DFT results

TiTaSb in I4/mmm, #139 by r²SCAN (remark: metallic, and in good metals electrons carry most of the heat) → B/G ratio 2.72, longitudinal wave speed cL 4.24 km/s, transverse speed of sound 2.10 km/s, average speed of sound 2.36 km/s, Debye temperature 261 K, theoretical minimum κL 0.65 W/(m K)
Ac2NpO6 in Pnnm, #58 by r²SCAN → saturation magnetization 0.064 T